Task: estimate the r2SCAN with HSE06 band edges result for Ge on Ca's site in titanite-type CaGe2O5 [C2/c] (remark: further charges may be stable).
Answer: (0/+2) charge transition level above the VBM 1.76 eV and (0/+2) charge transition level below the CBM 2.86 eV

Q: What does r2SCAN with HSE06 band edges give for interstitial F in ZrF4 [P21/c]?
A: The (0/+1) charge transition level above the VBM is 1.55 eV, the (0/+1) charge transition level below the CBM is 6.29 eV, the (−1/0) charge transition level above the VBM is 2.42 eV and the (−1/0) charge transition level below the CBM is 5.42 eV.